First-principles data

With r²SCAN, we obtain for Si3As2H6 (I213) a net moment per formula unit of 0.00 μB.